DFT results

r²SCAN+rVV10 run on orthorhombic Bi₃Sr₆O (#36) finished: N(E_F) = 0.40 per eV per atom
r2SCAN run on tetragonal AgNi₃La₂As₄ (#115) finished: N(E_F) = 0.38 per eV per atom
r2SCAN run on tetragonal Bi₂ZnTi₄ (#140) finished: N(E_F) = 0.62 per eV per atom
r2SCAN run on trigonal Bi₂PdNi (#164) finished: N(E_F) = 0.57 per eV per atom